Simulation summary

Crystal & Space group & Method & Result \\
\hline
Ti2MoZn & Fm-3m, #225 & r2SCAN & states at the Fermi level per eV per atom of its element (Ti 3d) 1.18; states at the Fermi level per eV per atom of its element (Mo 4d) 0.55; states at the Fermi level per eV per atom of its element (Zn 3d) 0.031 \\
Pt6Cu5Ga & Immm, #71 & r2SCAN & states at the Fermi level per eV per atom of its element (Pt 5d) 0.40; states at the Fermi level per eV per atom of its element (Cu 3d) 0.23; states at the Fermi level per eV per atom of its element (Ga 4s) 0.077; states at the Fermi level per eV per atom of its element (Ga 4p) 0.20 \\
Ta3Nb2W3 & Immm & r2SCAN & states at the Fermi level per eV per atom of its element (Ta 5d) 0.88; states at the Fermi level per eV per atom of its element (Nb 4d) 0.74; states at the Fermi level per eV per atom of its element (W 5d) 0.55 \\
Ni3Rh2Te8 & C2/m, #12 & r2SCAN & states at the Fermi level per eV per atom of its element (Ni 3d) 0.60; states at the Fermi level per eV per atom of its element (Rh 4d) 0.55; states at the Fermi level per eV per atom of its element (Te 5s) 0.042; states at the Fermi level per eV per atom of its element (Te 5p) 0.43 \\
Ce6AmO12 & R-3 & r2SCAN+U & states at the Fermi level per eV per atom of its element (Ce 5d) 0.036; states at the Fermi level per eV per atom of its element (Ce 4f) 3.39; states at the Fermi level per eV per atom of its element (Am 6d) 0.078; states at the Fermi level per eV per atom of its element (Am 5f) 0.69; states at the Fermi level per eV per atom of its element (O 2p) 0.048 \\
Ca8PtAg2 & Cm, #8 & r2SCAN & states at the Fermi level per eV per atom of its element (Ca 3d) 0.55; states at the Fermi level per eV per atom of its element (Pt 5d) 0.081; states at the Fermi level per eV per atom of its element (Ag 4d) 0.027 \\
Ca3Zn8In3 & Immm, #71 & r2SCAN & states at the Fermi level per eV per atom of its element (Ca 3d) 0.58; states at the Fermi level per eV per atom of its element (Zn 3d) 0.007; states at the Fermi level per eV per atom of its element (In 5s) 0.047; states at the Fermi level per eV per atom of its element (In 5p) 0.38 \\
IrInSn3 & Pmma, #51 & r2SCAN & states at the Fermi level per eV per atom of its element (Ir 5d) 0.53; states at the Fermi level per eV per atom of its element (In 5s) 0.073; states at the Fermi level per eV per atom of its element (In 5p) 0.26; states at the Fermi level per eV per atom of its element (Sn 5s) 0.084; states at the Fermi level per eV per atom of its element (Sn 5p) 0.33 \\
Ta3Nb8Pt2 & P-1, #2 & r2SCAN & states at the Fermi level per eV per atom of its element (Ta 5d) 0.70; states at the Fermi level per eV per atom of its element (Nb 4d) 0.75; states at the Fermi level per eV per atom of its element (Pt 5d) 0.38 \\
HfZrCu & P4/mmm, #123 & r2SCAN & states at the Fermi level per eV per atom of its element (Hf 5d) 0.42; states at the Fermi level per eV per atom of its element (Zr 4d) 0.47; states at the Fermi level per eV per atom of its element (Cu 3d) 0.068 \\
Mg2CrRh3 & Cmmm, #65 & r2SCAN & states at the Fermi level per eV per atom of its element (Cr 3d) 0.47; states at the Fermi level per eV per atom of its element (Rh 4d) 0.36 \\
EuGe2 & Cmmm & r2SCAN & states at the Fermi level per eV per atom of its element (Eu 5d) 0.28; states at the Fermi level per eV per atom of its element (Eu 4f) 0.47; states at the Fermi level per eV per atom of its element (Ge 4s) 0.087; states at the Fermi level per eV per atom of its element (Ge 4p) 0.20 \\
BaZn2 & C2/c, #15 & r2SCAN & states at the Fermi level per eV per atom of its element (Ba 5d) 0.88; states at the Fermi level per eV per atom of its element (Zn 3d) 0.005 \\
Ca3Zn7Ga4 & C2/m & r2SCAN & states at the Fermi level per eV per atom of its element (Ca 3d) 0.40; states at the Fermi level per eV per atom of its element (Zn 3d) 0.010; states at the Fermi level per eV per atom of its element (Ga 4s) 0.033; states at the Fermi level per eV per atom of its element (Ga 4p) 0.46 \\
Fe2Ru3Ir7 & Fmmm & r2SCAN & states at the Fermi level per eV per atom of its element (Fe 3d) 0.62; states at the Fermi level per eV per atom of its element (Ru 4d) 0.92; states at the Fermi level per eV per atom of its element (Ir 5d) 0.75 \\
RhZn6 & Fm-3m, #225 & r2SCAN & states at the Fermi level per eV per atom of its element (Rh 4d) 0.46; states at the Fermi level per eV per atom of its element (Zn 3d) 0.006 \\
ZrTiBi & Cmcm, #63 & r2SCAN & states at the Fermi level per eV per atom of its element (Zr 4d) 0.67; states at the Fermi level per eV per atom of its element (Ti 3d) 0.67; states at the Fermi level per eV per atom of its element (Bi 6s) 0.017; states at the Fermi level per eV per atom of its element (Bi 6p) 0.090 \\
YTiP & Pnma & r2SCAN & states at the Fermi level per eV per atom of its element (Y 4d) 0.14; states at the Fermi level per eV per atom of its element (Ti 3d) 0.21; states at the Fermi level per eV per atom of its element (P 3p) 0.016 \\
AgGe13Si17P & Pm, #6 & r2SCAN & states at the Fermi level per eV per atom of its element (Ag 4d) 0.28; states at the Fermi level per eV per atom of its element (Ge 4s) 0.011; states at the Fermi level per eV per atom of its element (Ge 4p) 0.040; states at the Fermi level per eV per atom of its element (Si 3p) 0.13; states at the Fermi level per eV per atom of its element (P 3p) 0.44 \\
Ti2Mn2IrPtAl2 & P-4m2, #115 & r2SCAN & states at the Fermi level per eV per atom of its element (Ti 3d) 0.41; states at the Fermi level per eV per atom of its element (Mn 3d) 0.72; states at the Fermi level per eV per atom of its element (Ir 5d) 0.16; states at the Fermi level per eV per atom of its element (Pt 5d) 0.11; states at the Fermi level per eV per atom of its element (Al 3p) 0.090 \\
ZrMoSi & I4/mmm, #139 & r2SCAN & states at the Fermi level per eV per atom of its element (Zr 4d) 0.49; states at the Fermi level per eV per atom of its element (Mo 4d) 0.66; states at the Fermi level per eV per atom of its element (Si 3p) 0.16 \\
D019 Fe3Ge & P63/mmc & r2SCAN & states at the Fermi level per eV per atom of its element (Fe 3d) 0.54; states at the Fermi level per eV per atom of its element (Ge 4s) 0.051; states at the Fermi level per eV per atom of its element (Ge 4p) 0.31 \\
La4PdS7 & C2/m & r2SCAN & states at the Fermi level per eV per atom of its element (La 5d) 0.013; states at the Fermi level per eV per atom of its element (La 4f) 0.014; states at the Fermi level per eV per atom of its element (Pd 4d) 0.43; states at the Fermi level per eV per atom of its element (S 3p) 0.14 \\
K3Mn4F12 & Im-3m, #229 & r2SCAN+U & states at the Fermi level per eV per atom of its element (Mn 3d) 0.44; states at the Fermi level per eV per atom of its element (F 2p) 0.088 \\